Simulation summary

NiPt9Cu2 (P4/mmm) / DFT-r2SCAN / Fermi-level density of states 0.80 per eV per atom